DFT results

WSeS/MoSSe bilayer by HSE06 with r2SCAN's spin-orbit shift → computed energy gap of MoSSe 1.94 eV, computed energy gap of WSeS 1.90 eV
amorphous Si10Se90 by r2SCAN meta-GGA (remark: a learned potential made the glass) → static relative permittivity ε_r 7.201